Simulation summary

Task: estimate the r2SCAN+rVV10 with HSE06 band edges result for Al vacancy in wurtzite AlSb [P63mc].
Answer: zero-phonon line for hole capture in charge state -3 1.04 eV, E_rel (h⁺ capture at q = -3) 0.10 eV, peak emission energy E_em for hole capture at charge -3 (if radiative) 0.94 eV and FWHM at 300 K of the luminescence from hole capture by a centre of charge -3 0.17 eV

Task: estimate the r2SCAN with HSE06 band edges result for Rb on Sm's site in RbSmO2 [R-3m] (remark: further charges may be stable).
Answer: zero-phonon line (ZPL) for electron capture at q = -1 3.38 eV, reorganisation energy λ for electron capture by a centre of charge -1 0.99 eV, average phonon energy for electron capture in charge state -1 34 meV, lower limit on the Huang–Rhys factor for electron capture by a center of charge -1 29.2, classical ΔE_b for nonradiative electron capture at charge -1 1.45 eV and photoluminescence peak energy for radiative recombination of a conduction-band electron with the defect in charge state -1 2.39 eV

Task: estimate the r2SCAN with HSE06 band edges result for a C(O) center in monoclinic La2AgP2O [C2/m] (remark: further charges may be stable).
Answer: zero-phonon line (ZPL) for electron capture at q = -1 0.40 eV, reorganisation energy λ for electron capture by a centre of charge -1 0.21 eV, average phonon energy for electron capture in charge state -1 27 meV, lower limit on the Huang–Rhys factor for electron capture by a center of charge -1 8.0 and classical ΔE_b for nonradiative electron capture at charge -1 0.04 eV

Task: estimate the r2SCAN with HSE06 band edges result for Nd on Cu's site in BaCu2GeS4 [P3121] (remark: further charges may be stable).
Answer: zero-phonon line (ZPL) for electron capture at q = +1 1.22 eV, reorganisation energy λ for electron capture by a centre of charge +1 0.47 eV, average phonon energy for electron capture in charge state +1 24 meV, lower limit on the Huang–Rhys factor for electron capture by a center of charge +1 19.3, classical ΔE_b for nonradiative electron capture at charge +1 0.30 eV and photoluminescence peak energy for radiative recombination of a conduction-band electron with the defect in charge state +1 0.75 eV

Task: estimate the r2SCAN+rVV10 with HSE06 band edges result for a V(N) center in monoclinic C9H5CrNO4 [P21/c].
Answer: zero-phonon line for hole capture in charge state -1 1.56 eV, E_rel (h⁺ capture at q = -1) 0.46 eV, average vibrational quantum for hole capture by a center of charge -1 115 meV, classical barrier height E_b for nonradiative h⁺ capture at q = -1 0.66 eV, peak emission energy E_em for hole capture at charge -1 (if radiative) 1.10 eV and FWHM at 300 K of the luminescence from hole capture by a centre of charge -1 0.55 eV

Task: estimate the r2SCAN with HSE06 band edges result for F on O's site in Ba4Ti3O10 [Fmm2] (site 8c at 0 0.2 0.52).
Answer: zero-phonon line for hole capture in charge state 0 3.37 eV, E_rel (h⁺ capture at q = 0) 0.45 eV, average vibrational quantum for hole capture by a center of charge 0 56 meV, S (Huang–Rhys, lower bound) for h⁺ capture at q = 0 8.2, classical barrier height E_b for nonradiative h⁺ capture at q = 0 4.68 eV and peak emission energy E_em for hole capture at charge 0 (if radiative) 2.91 eV

Task: estimate the r2SCAN with HSE06 band edges result for a Cl(O) center in monoclinic Zn4V2O9 [P21] (Wyck. 2a, frac. coords. 0.01 0.18 0.08) (remark: further charges may be stable).
Answer: zero-phonon line for hole capture in charge state 0 2.85 eV, E_rel (h⁺ capture at q = 0) 0.94 eV, average vibrational quantum for hole capture by a center of charge 0 73 meV, S (Huang–Rhys, lower bound) for h⁺ capture at q = 0 12.9, classical barrier height E_b for nonradiative h⁺ capture at q = 0 0.97 eV and peak emission energy E_em for hole capture at charge 0 (if radiative) 1.91 eV

Task: estimate the r2SCAN with HSE06 band edges result for a C(Sb) center in hexagonal Sr3SbBO3 [P63/mmc].
Answer: zero-phonon line for hole capture in charge state -1 1.65 eV, E_rel (h⁺ capture at q = -1) 0.59 eV, average vibrational quantum for hole capture by a center of charge -1 32 meV, S (Huang–Rhys, lower bound) for h⁺ capture at q = -1 18.5, classical barrier height E_b for nonradiative h⁺ capture at q = -1 0.47 eV and peak emission energy E_em for hole capture at charge -1 (if radiative) 1.06 eV

Task: estimate the r2SCAN with HSE06 band edges result for Zr vacancy in Mg4ZrN4 [P-1] (remark: further charges may be stable).
Answer: zero-phonon line for hole capture in charge state +1 1.34 eV, E_rel (h⁺ capture at q = +1) 0.49 eV, peak emission energy E_em for hole capture at charge +1 (if radiative) 0.85 eV and FWHM at 300 K of the luminescence from hole capture by a centre of charge +1 0.45 eV

Q: What does HSE give for a W(Al) center in sapphire (alumina)?
A: The zero-phonon line for hole capture in charge state 0 is 4.17 eV, the E_rel (h⁺ capture at q = 0) is 1.07 eV, the average vibrational quantum for hole capture by a center of charge 0 is 96 meV, the S (Huang–Rhys, lower bound) for h⁺ capture at q = 0 is 11.2, the classical barrier height E_b for nonradiative h⁺ capture at q = 0 is 2.23 eV and the peak emission energy E_em for hole capture at charge 0 (if radiative) is 3.10 eV.

Task: estimate the r2SCAN with HSE06 band edges result for a Li(Ca) center in monoclinic calcium acid pyrophosphate [C2/c] (remark: further charges may be stable).
Answer: zero-phonon line (ZPL) for electron capture at q = 0 5.16 eV, reorganisation energy λ for electron capture by a centre of charge 0 1.84 eV, average phonon energy for electron capture in charge state 0 100 meV, lower limit on the Huang–Rhys factor for electron capture by a center of charge 0 18.5, classical ΔE_b for nonradiative electron capture at charge 0 1.50 eV and photoluminescence peak energy for radiative recombination of a conduction-band electron with the defect in charge state 0 3.32 eV

Q: What does r2SCAN with HSE06 band edges give for a V(Lu) center in fergusonite lutetium niobate (remark: further charges may be stable)?
A: The zero-phonon line (ZPL) for electron capture at q = 0 is 3.93 eV, the reorganisation energy λ for electron capture by a centre of charge 0 is 1.52 eV, the average phonon energy for electron capture in charge state 0 is 69 meV, the lower limit on the Huang–Rhys factor for electron capture by a center of charge 0 is 22.0, the classical ΔE_b for nonradiative electron capture at charge 0 is 0.96 eV and the photoluminescence peak energy for radiative recombination of a conduction-band electron with the defect in charge state 0 is 2.41 eV.

Task: estimate the r2SCAN with HSE06 band edges result for a Mg(Y) center in rhombohedral Y6WO12 [R-3] (remark: further charges may be stable).
Answer: zero-phonon line (ZPL) for electron capture at q = 0 3.45 eV, reorganisation energy λ for electron capture by a centre of charge 0 1.37 eV, average phonon energy for electron capture in charge state 0 54 meV, lower limit on the Huang–Rhys factor for electron capture by a center of charge 0 25.3, classical ΔE_b for nonradiative electron capture at charge 0 0.79 eV and photoluminescence peak energy for radiative recombination of a conduction-band electron with the defect in charge state 0 2.08 eV

Task: estimate the r2SCAN+rVV10 with HSE06 band edges result for a V(Cl) center in triclinic C8H13CdCl2N5O4 [P-1] (site multiplicity 2, Wyckoff letter i, coordinates 0.49, 0.65, 0.1).
Answer: zero-phonon line for hole capture in charge state -1 2.63 eV, E_rel (h⁺ capture at q = -1) 1.27 eV, average vibrational quantum for hole capture by a center of charge -1 44 meV, classical barrier height E_b for nonradiative h⁺ capture at q = -1 0.37 eV, peak emission energy E_em for hole capture at charge -1 (if radiative) 1.37 eV and FWHM at 300 K of the luminescence from hole capture by a centre of charge -1 0.67 eV

Task: estimate the r2SCAN with HSE06 band edges result for an Al(i) center in tetragonal aluminum nitride [P42/mnm].
Answer: zero-phonon line for hole capture in charge state +2 3.75 eV, E_rel (h⁺ capture at q = +2) 1.46 eV, average vibrational quantum for hole capture by a center of charge +2 67 meV, S (Huang–Rhys, lower bound) for h⁺ capture at q = +2 21.7, classical barrier height E_b for nonradiative h⁺ capture at q = +2 0.90 eV and peak emission energy E_em for hole capture at charge +2 (if radiative) 2.29 eV

Q: What does r2SCAN with HSE06 band edges give for N on S's site in MgZn2S3 [Imm2] (site 2b at 0 0.5 0.23)?
A: The zero-phonon line (ZPL) for electron capture at q = 0 is 2.78 eV, the reorganisation energy λ for electron capture by a centre of charge 0 is 0.52 eV, the average phonon energy for electron capture in charge state 0 is 41 meV, the lower limit on the Huang–Rhys factor for electron capture by a center of charge 0 is 12.7, the classical ΔE_b for nonradiative electron capture at charge 0 is 2.42 eV and the photoluminescence peak energy for radiative recombination of a conduction-band electron with the defect in charge state 0 is 2.26 eV.